First-principles data

With MPB, on r2SCAN with the gap of HSE06, we obtain for Sn$_{2}$Sb$_{2}$Se$_{5}$ (space group Pnma) a minimum pitch between two waveguides at 1550 nm of 717 nm.